DFT results

When an As_Al center in non-crystalline Al₂O₃ (mean of the individual site values) is calculated with HSE06 (remark: this method missed its lab check; a learned potential made the glass), the vertical transition level (+2 → +1) relative to the valence band maximum is 4.74 eV, the unrelaxed charge transition level, energy below E_CBM, +2 → +1 in the +2 geometry is 0.70 eV, the vertical transition level (+1 → +2) relative to the valence band maximum is 0.24 eV, the unrelaxed charge transition level, energy below E_CBM, +1 → +2 in the +1 geometry is 5.22 eV, the vertical transition level (+1 → 0) relative to the valence band maximum is 3.91 eV and the unrelaxed charge transition level, energy below E_CBM, +1 → 0 in the +1 geometry is 1.55 eV.